monoclinic Ba2Zr3Nb4O18 (space group P2_1/c, monoclinic), F_{O}
functional: the study of a defect in HSE06 (on r²SCAN's structures)
defect's deepest level by HSE06, from the nearer band edge: 0.75 eV
dopant donor level below the conduction-band bottom, by HSE06: 0.75 eV